DFT results

## ordered Sb2Se1.5S1.5 [P2_1/m]
r2SCAN+rVV10 results
rate of change of the band gap with pressure: -25.5 meV/GPa
theoretical derivative of the band gap with respect to ln V: 0.62 eV
theoretical volume deformation potential of the minimum direct band gap: 0.52 eV
bulk modulus: 24.2 GPa